DFT results

formula  space group  functional  ΔH_mix relative to ZnSe (F-43m) and ZnO (F-43m) [meV/atom]
cubic Zn4Se3O  P-43m, cubic  PET-OMAD-S (machine-learned potential)  97.87